## CaFe2O4-type SrIn2O4
PBE0 results
heat of formation: -2.04 eV per atom